crystal  symmetry  method  isochoric molar heat capacity at 50 K [J/(mol K)]  isochoric molar heat capacity at 100 K [J/(mol K)]  isochoric molar heat capacity at 200 K [J/(mol K)]  isochoric molar heat capacity at 298 K [J/(mol K)]  isochoric molar heat capacity at 600 K [J/(mol K)]  isochoric molar heat capacity at 1000 K [J/(mol K)]
BaAg(CO3)2  C2/c  DFT (r2SCAN)  48  97  140  165  210  232
Ba<sub>3</sub>Bi<sub>2</sub>N<sub>2</sub>Sr<sub>3</sub>  P6<sub>3</sub>/mmc  r²SCAN+rVV10  128  186  225  237  246  248
BaMn<sub>2</sub>O<sub>8</sub>V<sub>2</sub>  I4<sub>1</sub>/acd  r²SCAN+U  46  117  204  248  299  315
CoLu<sub>2</sub>O<sub>14</sub>S<sub>2</sub>Te<sub>2</sub>  P-1  r²SCAN+U  80  178  298  370  464  500
Zn3TeSe2  Cc  r²SCAN+rVV10  53.4  102.6  134.4  142.8  147.6  148.8
O<sub>9</sub>P<sub>3</sub>Pd  P-1  DFT (r2SCAN)  29  77  152  200  274  303
ClCrO  Pmmn  r²SCAN+U+rVV10  8.4  23.4  47.1  59.1  70.2  73.2
Li2VO2(PO4)  Pna21  DFT (r2SCAN)  16  60  129  168  219  237